Computed values

We ran r2SCAN on strontium rhodium gallium arsenide (Sr₂Rh₄GaAs₃) in P4̄m2 and found that its volume-normalized absorption cross section of a small nanosphere in water (400–700 nm) is 25 μm²/μm³ and its volume-normalized absorption cross section of a small nanosphere in water (700–1350 nm) is 5.7 μm²/μm³.
We ran r²SCAN+rVV10 on La₄AsPTe₂ in P2/m and found that its volume-normalized absorption cross section of a small nanosphere in water (400–700 nm) is 7.6 μm²/μm³ and its volume-normalized absorption cross section of a small nanosphere in water (700–1350 nm) is 17 μm²/μm³.